Computed values

PET-OMAD-S (machine-learned potential) gives monoclinic PbCd2SeS2 in Cm a cell volume V of 344.0 Å³ and a number of atoms in the cell of 12. DFT-r2SCAN predicts that hexagonal HoIrIn in P-62m has a cell volume V (9 atoms) of 188.1 Å³ and a volume per atom of 20.90 Å³. DFT-r2SCAN predicts that rhombohedral CuSeCN in R3m has a cell volume V (hexagonal axes) of 234.5 Å³ and a number of formula units Z of 3. r2SCAN+rVV10 predicts that 1T-SnSe2 has a cell volume (3 atoms) of 79.18 Å³ and a volume per atom of 26.39 Å³. DFT-PBE gives Sc2Ni2SnTe in R3m a unit cell volume (hexagonal axes) of 347.6 Å³, a number of atoms in the cell of 18 and a volume per atom of 19.31 Å³. DFT-r2SCAN predicts that trigonal Li3AcBi2 in P-3m1 has a unit cell volume of 156.2 Å³ and a number of formula units Z of 1. PET-MAD-S 1.6+D3(BJ) (machine-learned potential) predicts that monoclinic AlInB6N4P4 in Pm has a unit cell volume of 212.2 Å³ and a number of formula units Z of 1. r2SCAN+U gives orthorhombic Ba2Mn2O5 in Pbam a unit cell volume (18 atoms) of 254.0 Å³ and a volume per atom of 14.11 Å³. SevenNet-0 (machine-learned potential) gives rhombohedral CdZn2Sc2O6 in R3m a cell volume (hexagonal axes) of 439.3 Å³ and a number of atoms in the cell of 33. DFT-r2SCAN gives orthorhombic BaCaGe in Pnma a volume of the unit cell of 400.2 Å³, a number of formula units Z of 4 and a volume per atom of 33.35 Å³. DFT-r2SCAN gives cubic TiNbMoCo in F-43m a volume of the unit cell (Z = 4) of 239.9 Å³. DFT-r2SCAN gives ScZr3Cd4 in Im-3m a cell volume of 346.2 Å³ and a number of formula units Z of 2. DFT-PBE gives orthorhombic Li3TaS4 in Pmmm a conventional cell volume (8 atoms) of 141.6 Å³. r2SCAN+rVV10 predicts that tetragonal HgAl2SiAs4 in I-4 has a unit cell volume (Z = 2) of 370.9 Å³ and a volume per atom of 23.18 Å³. DFT-HSE06 predicts that rhombohedral Sr3MoO6 in R-3 has a unit cell volume (hexagonal axes, Z = 6) of 949.8 Å³ and a volume per atom of 15.83 Å³. r2SCAN+D3(BJ) predicts that monoclinic Cd2OS in Cm has a unit cell volume of 316.0 Å³ and a number of atoms in the cell of 16. DFT-r2SCAN gives orthorhombic Y4NiTe in Pnma a unit cell volume (Z = 4) of 630.7 Å³. PET-OMat-S (machine-learned potential) predicts that monoclinic SnC in P2/m has a unit cell volume of 94.41 Å³, a number of formula units Z of 2 and a volume per atom of 23.60 Å³. DFT-r2SCAN gives triclinic ScB2CO6 in P1 a unit cell volume of 216.8 Å³, a number of formula units Z of 2 and a volume per atom of 10.84 Å³. DFT-r2SCAN predicts that YF3 in I-4 has a volume of the unit cell of 389.1 Å³ and a number of atoms in the cell of 32. PET-MAD-S 1.6 (machine-learned potential) predicts that cubic BaSrZnMoO6 in F-43m has a unit-cell volume of 516.7 Å³, a number of atoms in the cell of 40 and a volume per atom of 12.92 Å³. r2SCAN+U predicts that inverse trirutile Mn2TeO6 in P4_2/mnm has a volume of the unit cell of 197.3 Å³ and a number of atoms in the cell of 18. rev-vdW-DF2 predicts that TeSeO4 in C2 has a conventional cell volume (48 atoms) of 746.7 Å³. DFT-PBEsol predicts that hcp Ta in P63/mmc has a unit cell volume (2 atoms) of 36.36 Å³ and a volume per atom of 18.18 Å³. DFT-r2SCAN gives Co7Ni in Fm-3m a unit cell volume (32 atoms) of 344.3 Å³. LDA+U gives cubic NiO in Fm-3m (remark: not the ground state; doubtful) a unit cell volume (8 atoms) of 69.98 Å³. r2SCANh gives rhombohedral NaNbMoO6 in R3 a cell volume (hexagonal axes, 27 atoms) of 343.2 Å³ and a volume per atom of 12.71 Å³. DFT (LDA) predicts that PdAu2Al2Sb in P-4m2 has a unit cell volume of 116.7 Å³ and a number of formula units Z of 1. DFT-r2SCAN gives orthorhombic YWB4 in Pbam a unit-cell volume of 254.4 Å³ and a number of formula units Z of 4. DFT-r2SCAN gives trigonal Co5H in P-3m1 a volume of the unit cell (Z = 1) of 55.68 Å³. DFT-r2SCAN gives rhombohedral BiSc3O6 in R-3 a conventional cell volume (hexagonal axes) of 793.2 Å³, a number of atoms in the cell of 60 and a volume per atom of 13.22 Å³. DFT (LDA) gives antifluorite Mg2Si a cell volume of 249.8 Å³ and a number of atoms in the cell of 12.